DFT results

Compound; Symmetry; Theory; Remark; Result
SrSn3S4; No. 166; DFT (r2SCAN); -; "volume of the unit cell (hexagonal axes, Z = 3) 613.9 Å³; volume per atom 25.58 Å³"
Rh2Pt; No. 71; DFT (PBEsol); -; unit-cell volume (Z = 2) 84.01 Å³
Li10Mn2O7; No. 2; DFT (PBE); -; conventional cell volume (Z = 1) 181.5 Å³
MgZrZn2; No. 123; DFT (r2SCAN); -; "unit cell volume 71.28 Å³; number of atoms in the cell 4"
ordered Hf0.75Ti0.25O2; No. 38; DFT (r2SCAN); -; volume of the unit cell (24 atoms) 256.6 Å³
VTe2; R3m; BEEF-vdW; -; cell volume (hexagonal axes, Z = 3) 246.2 Å³
In2B2As3P; No. 42; PET-OMat-S (machine-learned potential); -; "unit cell volume 644.1 Å³; number of atoms in the cell 32; volume per atom 20.13 Å³"
AgAlTeSe; No. 6; MS1; -; "unit cell volume 223.1 Å³; number of formula units Z 2"
BHfN2Cl; I-4m2; vdW-DF-cx; -; "cell volume V 134.1 Å³; number of atoms in the cell 10"
K2CaSnCl6; No. 14; r2SCAN+rVV10; -; "unit-cell volume 575.4 Å³; number of formula units Z 2; volume per atom 28.77 Å³"
tetragonal TlInSe2; I4/mcm; PET-OMAD-S (machine-learned potential); -; unit cell volume (Z = 4) 434.1 Å³
Ni3B2; No. 71; DFT (PBEsol); -; volume of the unit cell (Z = 2) 83.38 Å³
W2OsB; No. 62; DFT (PBE); -; "unit-cell volume 209.3 Å³; number of atoms in the cell 16"
Mg2Be2S3Te; Pmmm; PET-OMat-S (machine-learned potential); -; "unit cell volume 138.8 Å³; number of formula units Z 1"
Zn3CoN; No. 123; SevenNet-0 (machine-learned potential); -; unit cell volume (Z = 1) 61.72 Å³
FeCoPtNi; No. 47; PET-OMat-S (machine-learned potential); -; "volume of the unit cell 49.56 Å³; number of atoms in the cell 4; volume per atom 12.39 Å³"
CdAl4Sb4S; No. 82; DFT (r2SCAN); -; "cell volume 563.0 Å³; number of atoms in the cell 20"
LaO(O2); Cmcm; DFT (r2SCAN); -; "cell volume V 215.5 Å³; number of atoms in the cell 16"
CsPb12; No. 139; DFT (r2SCAN); -; "unit cell volume 884.0 Å³; number of atoms in the cell 26"
WTaMoRu; No. 99; DFT (r2SCAN); -; unit cell volume (4 atoms) 62.91 Å³
K2MnO3; Cmcm; r2SCAN+U; -; conventional cell volume (24 atoms) 363.8 Å³
PdIn; No. 221; r2SCAN+rVV10; -; "volume of the unit cell (Z = 1) 34.38 Å³; volume per atom 17.19 Å³"
CuC6F5; No. 63; r2SCAN+D3(BJ); -; "unit cell volume 560.4 Å³; number of atoms in the cell 48"
DyCu4In; No. 216; PET-OMat-S (machine-learned potential); -; unit cell volume (Z = 4) 377.8 Å³
ordered Sn0.5Ge0.5O2; No. 11; MACE-MPA-0+D3(BJ) (machine-learned potential); doubtful; "volume of the conventional unit cell (12 atoms) 148.6 Å³; volume per atom 12.39 Å³"
ZnGa2Te4; No. 40; PBE+D3; -; "unit cell volume (28 atoms) 850.6 Å³; volume per atom 30.38 Å³"
ZrMo6S8; R-3; DFT (r2SCAN); -; "cell volume (hexagonal axes) 786.1 Å³; number of formula units Z 3"
TlCu2Te2; No. 139; r2SCAN+rVV10; -; "unit cell volume 242.6 Å³; number of formula units Z 2"
KTlTe2; I4/mcm; DFT (r2SCAN); -; "volume of the conventional unit cell 571.9 Å³; number of formula units Z 4; volume per atom 35.74 Å³"
K12Ti12PoS29; No. 1; r2SCANh; -; "unit cell volume (54 atoms) 1331 Å³; volume per atom 24.65 Å³"
YPdZnSi2; I-4m2; DFT (PBEsol); -; "volume of the unit cell 164.3 Å³; number of formula units Z 2"
Ba2ZrPbO6; No. 87; DFT (PBEsol); -; unit-cell volume (Z = 2) 300.2 Å³